Calculated properties

According to DFT (PBE), Zr2TiMo3 (space group #194) has a volume of the unit cell (Z = 2) of 220.7 Å³. According to DFT (PBEsol), Mg2AgCd (space group Fm-3m) has a unit-cell volume (16 atoms) of 302.6 Å³. According to HSE06 hybrid DFT, BeCd6Se7 (space group R3) has a unit-cell volume (hexagonal axes, 42 atoms) of 1128 Å³. At the r²SCAN+rVV10 level, NiAs-type PtSb (space group #194) shows a unit cell volume of 82.60 Å³ and a number of atoms in the cell of 4.